Calculated properties

In2AsP in I-42d, XPS As 3d signal, reference: arsenic, in space group 166 | r²SCAN | BE relative to the VBM 40.08 eV | BE shift -1.62 eV | core-level binding energy shift due to initial-state effects -1.83 eV | screening contribution to the core-level shift 0.21 eV
MgTa2S4 in Imm2 | r²SCAN | elastic tensor component C11 216 GPa | elastic tensor component C12 42.4 GPa | elastic tensor component C13 53.7 GPa | elastic tensor component C22 183 GPa | elastic tensor component C23 43.8 GPa | elastic tensor component C33 214 GPa
SrPtZnGa2 in I-4m2 | r²SCAN | L* 80 | a* (CIELAB colour) 5 | CIE b* 12 | C*ab 13
Hf2CrIr in P4/mmm | LDA | near-Fermi-level density of states (DOS, window half-width ≈ 0.2 eV) 0.885 states/eV per atom | mean Fermi speed 2.969 10⁵ m/s | spin polarization near EF -26.96 % | max. atomic spin moment ms 0.932 μ_B
c-BN, complex of S replacing N and C replacing B | HSE06 (remark: C_B–S_N(-2) can rearrange into a lower defect; C_B–S_N(-2) has rearranged away from the named sites; C_B–S_N can rearrange into a lower defect) | E_bind (energy cost of separating the pair) for n-type limit, EF = Ec 1.88 eV
InSnSe3 in P-31m | r2SCAN+rVV10 shifted to the HSE06 gap | calculated absorption edge offset above Eg 0.78 eV | threshold energy for direct absorption of 10 per micrometer 2.09 eV | direct absorption coefficient at 589 nm 10 per μm | limiting efficiency of a 0.5-micrometre-thick solar cell based on the direct absorption spectrum 11.5 %
CsNaS in P42/mmc | GGA-PBEsol | lowest zone-centre optic mode frequency (negative when imaginary) -105.7 cm⁻¹ | mean clamped-ion dielectric constant 3.835 | mean long-wavelength refractive index 1.958
LiTaIrAl in F-43m | LDA (remark: doubtful: it includes the strain energy of another functional's geometry) | formation enthalpy -0.7 eV/atom
Y2Rh2CuSi3 in Amm2 | r²SCAN | a-axis plasma energy 4.0 eV | ħω_p,b 3.3 eV | ωp (E ∥ c) 4.3 eV
Hg2Ge2SeS in P21/m | LDA (remark: doubtful: it includes the strain energy of another functional's geometry) | total-energy difference E − E(ordered Pmm2) -18.26 meV per atom
Cu4S3O in I-42m | r²SCAN | lattice parameter along the a axis 4.641 angstrom | unit-cell edge length c 11.70 angstrom | mass per unit volume 4.830 g/cm³ | average nearest-neighbor distance 2.101 angstrom | d_min(Cu–first shell) 2.018 angstrom | longest Cu bond length in the first coordination shell 2.318 angstrom
FeCo2Ir in P4/mmm | r²SCAN | formation enthalpy -0.1 eV/atom